Simulation summary

Formula & Method & Magnetic moment [μB per atom] \\
\hline
full-Heusler Fe2VAl & DFT-r2SCAN & 0.0 \\